{"formula": "B1 Na1 O2", "sg": "R-3c", "xc": "r2SCAN meta-GGA", "unit cell volume (hexagonal axes) [Å³]": 773.3, "number of formula units Z": 18}
{"formula": "Al1 Ca1 Si1", "sg": "P6_3/mmc", "xc": "r2SCAN meta-GGA", "unit-cell volume (6 atoms) [Å³]": 134.3, "volume per atom [Å³]": 22.38}
{"formula": "orthorhombic SrCuO2", "xc": "DFT (PBE)", "unit cell volume (16 atoms) [Å³]": 235.7}
{"formula": "As12 S8 Se1", "sg": "P-1", "xc": "r2SCAN+rVV10", "unit cell volume (42 atoms) [Å³]": 1128, "volume per atom [Å³]": 26.86}
{"formula": "Cs2NaAlAs2", "sg": "Ibam", "xc": "r2SCAN+rVV10", "conventional cell volume (Z = 4) [Å³]": 727.9}
{"formula": "Mg2 Pb1 Se1 Te3 Zn1", "sg": "Amm2", "xc": "r2SCAN meta-GGA", "conventional cell volume [Å³]": 434.1, "number of atoms in the cell": 16}
{"formula": "ZrTiO4", "sg": "P4/mmm", "xc": "r2SCAN meta-GGA", "unit cell volume (6 atoms) [Å³]": 60.69}
{"formula": "Hf1 O4 W1", "sg": "Cmmm", "xc": "CHGNet 0.3.0 (machine-learned potential)", "remark": "doubtful: it relaxed to a cell whose proportions differ from the given one's by over 8%", "volume of the conventional unit cell [Å³]": 152.3, "number of formula units Z": 2}